When Li4V5O20As3 (Pm) is calculated with r2SCAN+U, the volumetric mass density is 3.54 g/cm3 and the energy relative to competing phases is 31 meV/atom.
We ran r²SCAN on stillwellite-type strontium boroarsenate and found that its volumetric mass density is 4.21 g/cm3, its energy relative to competing phases is -10 meV/atom and its cohesion energy is 5.53 eV per atom.
We ran GGA-PBEsol on Cd3Si8C8 (P3m1) and found that its volumetric mass density is 4.81 g/cm3 and its Fermi-level density of states is 0.05 per eV per atom.
When ZrTiB2 (Pmn21) is calculated with r²SCAN, the volumetric mass density is 5.50 g/cm3, the energy relative to competing phases is 79 meV/atom, the cohesion energy is 6.46 eV per atom and the Fermi-level density of states is 0.54 per eV per atom.